Simulation summary

Crystal & Space group & Method & Remark & Result \\
\hline
cubic LiMgAuSn & F4̄3m, #216 & r2SCAN with spin–orbit coupling & The undoped crystal's own electrons and holes change the coefficient by 10 μV/K or more up to 10²⁰ per cm³ at 300 K, up to 10²¹ at 600 K and up to 10²¹ at 900 K, and the second set's often at heavier doping and lower temperature too. Those values, of which some even have their sign reversed, hang on the overlap, and on giving electrons and holes the same relaxation time. r2SCAN can close a real gap. HSE06 gives these bands no gap & Seebeck coefficient S of the undoped material at room temperature 0 μV K⁻¹; Seebeck coefficient S of the undoped material at 600 K -1 μV K⁻¹; Seebeck coefficient S of the undoped material at 900 K -2 μV K⁻¹ \\
trigonal WMo₂Se₆ & P3m1, #156 & HSE06 with spin–orbit coupling & - & Seebeck coefficient S of the undoped material at 900 K 45 μV K⁻¹ \\
orthorhombic GeRuSe & Pmn2₁, #31 & r2SCAN with spin–orbit coupling & The undoped crystal's own electrons and holes change the coefficient by 10 μV/K or more up to 10¹⁸ per cm³ at 600 K and up to 10²⁰ at 900 K, and the second set's often at heavier doping and lower temperature too. Those values, of which some even have their sign reversed, hang on the gap, and on giving electrons and holes the same relaxation time. r2SCAN usually makes a gap too narrow. HSE06 gives these bands a gap of 1.10 eV & Seebeck coefficient S_a of the undoped material at 600 K -235 μV K⁻¹; Seebeck coefficient S_a of the undoped material at 900 K -196 μV K⁻¹; intrinsic Seebeck coefficient along the b axis at 600 K -241 μV K⁻¹; intrinsic Seebeck coefficient along the b axis at 900 K -208 μV K⁻¹; intrinsic c-axis thermopower at 600 K 302 μV K⁻¹; intrinsic c-axis thermopower at 900 K 235 μV K⁻¹ \\
α-SnS & - & r2SCAN with spin–orbit coupling & The undoped crystal's own electrons and holes change the coefficient by 10 μV/K or more up to 10¹⁸ per cm³ at 600 K and up to 10¹⁹ at 900 K, and the second set's often at heavier doping and lower temperature too. Those values hang on the gap, and on giving electrons and holes the same relaxation time. r2SCAN usually makes a gap too narrow. HSE06 gives these bands a gap of 0.66 eV & Seebeck coefficient S of the undoped material at room temperature -67 μV K⁻¹; Seebeck coefficient S of the undoped material at 600 K -45 μV K⁻¹; Seebeck coefficient S of the undoped material at 900 K -40 μV K⁻¹ \\